DFT results

## Cs3La3ZrSe8 (R-3m)
HSE06 hybrid DFT results
calculated Eg (direct): 2.41 eV
calculated band gap including spin-orbit coupling: 2.26 eV
calculated spin-orbit-corrected direct band-gap energy: 2.26 eV